Computed values

| Compound | Space group | Theory | Result |
|---|---|---|---|
| Zr3GaN | Cmcm | r2SCAN | magnitude of the N quadrupole coupling constant 0.247 MHz; highest-frequency N NQR line 0.232 MHz |
| FrAs4O6I | P6/mmm | r²SCAN+rVV10 | magnitude of the I quadrupole coupling constant 44.6 MHz; highest-frequency I NQR line 13.4 MHz |
| K2TiSe3 | C2/c | r²SCAN+rVV10 | magnitude of the Ti quadrupole coupling constant 6.36 MHz; highest-frequency Ti NQR line 1.28 MHz |
| ZrPd7Ge2 | I4/mmm | r2SCAN | magnitude of the Ge quadrupole coupling constant 2.01 MHz; highest-frequency Ge NQR line 0.336 MHz |
| niobium monosulfide | P-6m2 | r2SCAN | magnitude of the S quadrupole coupling constant 1.49 MHz; highest-frequency S NQR line 0.743 MHz |
| CaMgAuGa | Amm2 | r2SCAN | magnitude of the Ga quadrupole coupling constant 12.0 MHz; highest-frequency Ga NQR line 6.47 MHz |
| UCuAsN | P4/nmm | r2SCAN | magnitude of the As quadrupole coupling constant 17.3 MHz; highest-frequency As NQR line 8.67 MHz; electric field gradient V_zz at N 0.07 ×10²¹ V/m²; EFG asymmetry (N) 0.00; magnitude of the N quadrupole coupling constant 0.035 MHz; highest-frequency N NQR line 0.026 MHz |
| NH4BAsO4F | Cc | r²SCAN+rVV10 | magnitude of the B quadrupole coupling constant 0.075 MHz; highest-frequency B NQR line 0.043 MHz; electric field gradient V_zz at As -9.12 ×10²¹ V/m²; EFG asymmetry (As) 0.19; magnitude of the As quadrupole coupling constant 68.6 MHz; highest-frequency As NQR line 34.5 MHz |
| Ti2NbNi | P4/mmm | r2SCAN | magnitude of the Nb quadrupole coupling constant 29.5 MHz; highest-frequency Nb NQR line 4.92 MHz; electric field gradient V_zz at Ni -3.01 ×10²¹ V/m²; EFG asymmetry (Ni) 0.00; magnitude of the Ni quadrupole coupling constant 11.8 MHz; highest-frequency Ni NQR line 5.90 MHz |
| maricite sodium cobalt phosphate | - | r²SCAN+U | magnitude of the Co quadrupole coupling constant 83.8 MHz; highest-frequency Co NQR line 16.6 MHz; electric field gradient V_zz at P -0.79 ×10²¹ V/m²; EFG asymmetry (P) 0.56 |
| Mg3RuAg2In3 | P-62m | r2SCAN | magnitude of the In quadrupole coupling constant 186 MHz; highest-frequency In NQR line 30.8 MHz |
| VMnAlC | P-3m1 | r2SCAN | magnitude of the Mn quadrupole coupling constant 0.908 MHz; highest-frequency Mn NQR line 0.272 MHz; electric field gradient V_zz at Al -2.99 ×10²¹ V/m²; EFG asymmetry (Al) 0.00; magnitude of the Al quadrupole coupling constant 10.6 MHz; highest-frequency Al NQR line 3.18 MHz |
| CaMg4 | I4/m | r2SCAN | magnitude of the Mg quadrupole coupling constant 0.903 MHz; highest-frequency Mg NQR line 0.247 MHz |
| LiMn2SbO6 | R3 | r²SCAN+U | magnitude of the Sb quadrupole coupling constant 42.9 MHz; highest-frequency Sb NQR line 12.9 MHz |
| Sr4AsS2 | Cmcm | r²SCAN+rVV10 | magnitude of the S quadrupole coupling constant 0.762 MHz; highest-frequency S NQR line 0.399 MHz |
| Ti2Rh3In2 | R-3m | r2SCAN | magnitude of the In quadrupole coupling constant 131 MHz; highest-frequency In NQR line 21.8 MHz |
| HfFeRuGa | I-4m2 | r2SCAN | magnitude of the Ga quadrupole coupling constant 0.996 MHz; highest-frequency Ga NQR line 0.516 MHz |
| Sr3NiGe2O8 | P-3m1 | r²SCAN+U | magnitude of the Ge quadrupole coupling constant 37.5 MHz; highest-frequency Ge NQR line 6.25 MHz |
| Ca2MgNi2 | Immm | r2SCAN | magnitude of the Mg quadrupole coupling constant 9.48 MHz; highest-frequency Mg NQR line 2.70 MHz; electric field gradient V_zz at Ni 1.08 ×10²¹ V/m²; EFG asymmetry (Ni) 0.56; magnitude of the Ni quadrupole coupling constant 4.23 MHz; highest-frequency Ni NQR line 2.22 MHz |
| Sc2ZrInN | P4/mmm | r2SCAN | magnitude of the Zr quadrupole coupling constant 74.3 MHz; highest-frequency Zr NQR line 22.3 MHz; electric field gradient V_zz at In 1.32 ×10²¹ V/m²; EFG asymmetry (In) 0.00; magnitude of the In quadrupole coupling constant 24.6 MHz; highest-frequency In NQR line 4.10 MHz |
| CaInUCl6 | P-31c | r²SCAN+U | magnitude of the In quadrupole coupling constant 3.94 MHz; highest-frequency In NQR line 0.657 MHz; electric field gradient V_zz at Cl -3.59 ×10²¹ V/m²; EFG asymmetry (Cl) 0.34; magnitude of the Cl quadrupole coupling constant 7.10 MHz; highest-frequency Cl NQR line 3.62 MHz |
| RbMgInBr6 | P-31c | r²SCAN+rVV10 | magnitude of the Mg quadrupole coupling constant 0.038 MHz; highest-frequency Mg NQR line 0.011 MHz; electric field gradient V_zz at In -0.148 ×10²¹ V/m²; EFG asymmetry (In) 0.00; magnitude of the In quadrupole coupling constant 2.76 MHz; highest-frequency In NQR line 0.460 MHz |
| hexacelsian (barium aluminosilicate) | P-3 | r2SCAN | magnitude of the Al quadrupole coupling constant 3.02 MHz; highest-frequency Al NQR line 0.906 MHz; electric field gradient V_zz at Si -0.95 ×10²¹ V/m²; EFG asymmetry (Si) 0.00 |
| NaCaP3O9 | P-1 | r2SCAN | magnitude of the Ca quadrupole coupling constant 2.17 MHz; highest-frequency Ca NQR line 0.457 MHz |